DFT results

- MgHg3Se4 (P-43m), temperature: 300: Boltzmann equation in r²SCAN+rVV10 mean width of the phonons, as a share of their frequency, in r2SCAN with dispersion forces at 300 K 11.6 %